Computed values

Compound & Space group & System & Functional & Remark & E$_a$(NH$_3$(g) dissociative adsorption, r2SCAN) [eV] & ΔE‡_diss(NH$_3$*, r²SCAN) [eV] & r2SCAN transition-state energy for NH$_3$ dissociation [eV] \\
\hline
Ca$_2$NiSi$_3$ & Fmmm & (111)-oriented surface & r²SCAN & on (111), N next to Ca, H to Ca and Ni & 0.30 & 1.06 & 0.3 \\